compound, symmetry, system, method, remark, result
Rb2ScInO4, "P-3m1, No. 164", -, r2SCAN meta-GGA, -, mean Bader charge (Rb) 0.81 e; mean Bader charge (Sc) 2.08 e; mean Bader charge (In) 1.88 e; mean Bader charge (O) -1.39 e
2H-tungsten disulphide, -, "Si_W, growth conditions giving the lowest defect formation energy", r2SCAN+rVV10 with HSE06 band edges, -, formation energy with Fermi level in mid gap 3.43 eV
wurtzite InN, P63mc, Zr on In's site, HSE06 hybrid DFT, further charges may be stable, transition level above valence band (+1/0) 0.67 eV; transition level below conduction band (+1/0) 0.00 eV
yuanjiangite (AuSn), -, uniaxial [11-20] strain of +0.5%, SOGGA, "doubtful: the k-mesh, or the interpolation on it, may be too coarse", lowest optical phonon at the zone centre (negative if imaginary) 55.90 cm⁻¹
double perovskite Ca3ReO6, -, -, HSE06 hybrid DFT, -, calculated least direct gap 1.33 eV
CsPO2N2H4, P43212, -, r2SCAN shifted to the HSE06 gap, -, onset of direct absorption at 1 per μm 7.08 eV; calculated onset above band gap 0.72 eV; onset of direct absorption at 10 per μm 8.07 eV; direct absorption at 589 nm 0.00 per μm; efficiency of an ideal solar cell 0.5 μm thick by direct absorption 0.0 %
AgSnF5·H2O, Pc, -, r2SCAN meta-GGA, -, calculated band gap 2.54 eV
K2SrCd2S4, "C2/m, No. 12", -, r2SCAN+rVV10, -, field gradient Vzz (K) -0.21 ×10²¹ V/m²; field gradient's asymmetry (K) 0.33; quadrupole coupling size (K) 0.313 MHz; highest NQR line (K) 0.159 MHz; field gradient Vzz (Sr) 8.08 ×10²¹ V/m²; field gradient's asymmetry (Sr) 0.14
barium hydroxide iodide(11-20) surface, "P6_3mc, No. 186", -, r2SCAN+rVV10, -, surface energy 0.37 J/m2
Ni4Sn3Sb, "Pmm2, No. 25", -, r2SCAN meta-GGA, -, states at Fermi level with spin-orbit coupling 0.45 per eV per atom
ZnIn2GaSn2, "Ibam, No. 72", -, r2SCAN meta-GGA, -, reflectance (450 nm) 81 %; reflectance (550 nm) 81 %; reflectance (633 nm) 80 %; reflectance (650 nm) 79 %
LiLa2IrO6, "P2_1/c, No. 14", -, r2SCAN meta-GGA, -, elastic constant (C11) 187 GPa; elastic constant (C12) 84.9 GPa; elastic constant (C13) 87.8 GPa; elastic constant (C22) 115 GPa; elastic constant (C23) 73.8 GPa; elastic constant (C33) 203 GPa